r2SCAN run on chalcopyrite copper aluminum telluride (CuAlTe2) finished: mean Grüneisen parameter at 300 K = 1.023, heat capacity at constant pressure at 300 K = 94.32 J/(mol K), entropy at 298.15 K = 149.56 J/(mol K)
r2SCAN run on monoclinic copper scandium oxide (CuScO2) (space group C2/m) finished: mean Grüneisen parameter at 300 K = 0.473, heat capacity at constant pressure at 300 K = 78.28 J/(mol K), entropy at 298.15 K = 86.52 J/(mol K)
PBEsol run on beta-YDS (Y2Si2O7) finished: mean Grüneisen parameter at 300 K = 0.211, heat capacity at constant pressure at 300 K = 190.4 J/(mol K), entropy at 298.15 K = 186.9 J/(mol K)